Computed values

ordered Ta0.5Nb0.5CoGe [P-4m2, no. 115] / DFT (r2SCAN) / volume 15.2 Å^3/atom
BiSnIn2Cu [P3m1, no. 156] / DFT-PBEsol / min. optical phonon freq. at Γ (imag. as negative) 51.96 1/cm